First-principles data

* Rb4K2Kr3Te3 [I4/mmm, tetragonal]: r2SCAN unit cell volume (24 atoms) 966.2 Å³, volume per atom 40.26 Å³
* SrCa3Sn4O12 [Pm]: r2SCAN unit cell volume 252.2 Å³, number of atoms in the cell 20